First-principles data

Calculations on Li2CrO2F (P-3m1) with r2SCAN+U yield a density of 3.79 g/cm³ and an energy above competing phases of 2 meV/atom.
With r²SCAN, we obtain for Ti₆CP₂ (C2/m, monoclinic) a density of 4.73 g/cm³, an energy above competing phases of 22 meV/atom, a cohesive energy of 5.75 eV/atom and a states at Fermi level of 0.70 per eV per atom.